Computed values

According to DFT (LDA), TiPdNiGa (F-43m, no. 216) has a volume of the unit cell of 211.2 Å³ and a number of formula units Z of 4.

According to GAM, SnGe6Si (R3m) has a volume of the unit cell (hexagonal axes) of 621.6 Å³ and a number of formula units Z of 3.

According to DFT-r2SCAN, RbK3Ru2O8 (P-3m1) has a volume of the unit cell (14 atoms) of 272.9 Å³.

According to r2SCAN+rVV10, RaNpS3 (Pnma, no. 62) has a volume of the unit cell of 569.8 Å³ and a number of formula units Z of 4.

According to PET-MAD-S 1.6 (machine-learned potential), LiAg2Al (Fm-3m) has a volume of the unit cell (16 atoms) of 249.1 Å³ and a volume per atom of 15.57 Å³.

At the DFT-PBE level, LaPt2Si2 (P4/nmm, no. 129) shows a volume of the unit cell of 185.8 Å³, a number of formula units Z of 2 and a volume per atom of 18.58 Å³.

At the rVV10 level, Bi2OSe2 (C2/m, no. 12) shows a volume of the unit cell of 525.2 Å³, a number of formula units Z of 4 and a volume per atom of 26.26 Å³.

According to DFT (LDA), zirconium disulfide (R-3m, no. 166) has a volume of the unit cell (hexagonal axes, Z = 6) of 386.6 Å³ and a volume per atom of 21.48 Å³.

According to DFT-r2SCAN, Na2InSb (I4/mmm, no. 139) has a volume of the unit cell of 206.4 Å³ and a number of atoms in the cell of 8.

At the DFT-r2SCAN level, CaBiO3 (P21/c) shows a volume of the unit cell (Z = 4) of 287.3 Å³.

According to DFT-r2SCAN, Ga5P2As3 (Imm2, no. 44) has a volume of the unit cell of 433.9 Å³, a number of formula units Z of 2 and a volume per atom of 21.69 Å³.

According to PET-OMat-S (machine-learned potential), SrMgAg2In2 (P-3m1, no. 164) has a volume of the unit cell of 152.9 Å³ and a number of formula units Z of 1.